Formula; Space group; System; Functional; Remark; Top optical phonon [cm⁻¹]
Ti4BN3; R-3m; -; GFN1-xTB (tight binding); without LO-TO splitting; 612
TlCoF5; C2/c; -; r²SCAN+U; "has imaginary modes; without LO-TO splitting"; 545
Mg2Zn2Se3Te; C2; at the lattice parameters of Cd2Zn2Se3Te; MACE-MPA-0 (machine-learned potential); without LO-TO splitting; 240
Ga3AlNAs3; Pm; -; r²SCAN; without LO-TO splitting; 517
SrMg2(PO4)2; P-3; -; r²SCAN; without LO-TO splitting; 1192
Pb2BiNbO6; C2/m; -; PBEsol; without LO-TO splitting; 719
rhodium trifluoride; Fd-3m; -; r²SCAN; without LO-TO splitting; 590
SnGe5N8; F-43m; under biaxial strain of +0.8% in the (001) plane; r²SCAN; without LO-TO splitting; 901
Mg2Pt4Zn2B; I4/mmm; -; PBEsol; without LO-TO splitting; 682
Sr2HfTiO6; Fm-3m; -; r²SCAN; "has imaginary modes; without LO-TO splitting"; 861
Ag5Zn3; P2/m; -; PBEsol; without LO-TO splitting; 186
Ca2GaRuO6; P21/c; -; r²SCAN; without LO-TO splitting; 761
SbP3O9; Cc; -; r²SCAN; without LO-TO splitting; 1313
SrAl4O7; Pmn21; -; r²SCAN; without LO-TO splitting; 966
Na2CdSTe; P3m1; +3.38% shear strain between [1-100] and [0001]; HSE06; without LO-TO splitting; 249
potassium hydride; P63/mmc; -; r²SCAN; without LO-TO splitting; 834
Ba2ZnSeO6; Fm-3m; -; MACE-MPA-0+D3(BJ) (machine-learned potential); without LO-TO splitting; 579
TeI3; Cm; at the lattice parameters of TeBr3; HSE06+D3; without LO-TO splitting; 194
ScAlO3; P63/mmc; -; LDA; without LO-TO splitting; 793
In2Se5; I4/m; -; r²SCAN+rVV10; without LO-TO splitting; 246
V4Al23; P63/mmc; -; r²SCAN; without LO-TO splitting; 427
CaBiO3; P21/c; -; r²SCAN; "has imaginary modes; without LO-TO splitting"; 572
Ga3AlN3Sb; R3m; -; PET-OMat-S (machine-learned potential); without LO-TO splitting; 503
InAlSe3; Cc; -; LDA; without LO-TO splitting; 403
Sr5As2P6; C2/m; -; r²SCAN+rVV10; without LO-TO splitting; 434
MgCdO2; R3m; -; LDA; without LO-TO splitting; 573
TaSiBi; P4/nmm; -; PET-OMAD-S (machine-learned potential); without LO-TO splitting; 344
Ta4Ru5Al; P4/mmm; -; PET-OMat-S (machine-learned potential); without LO-TO splitting; 346
In3GaP4; P3m1; -; r²SCAN; without LO-TO splitting; 362
infinite-layer LaNiO2; -; -; r²SCAN; "doubtful; without LO-TO splitting"; 546
hexalithium uranate; R-3m; under biaxial strain of +2% in the (0001) plane; PBEsol; without LO-TO splitting; 695
Na4Fe2(PO4)3; R-3c; -; r²SCAN+U; "has imaginary modes; without LO-TO splitting"; 1067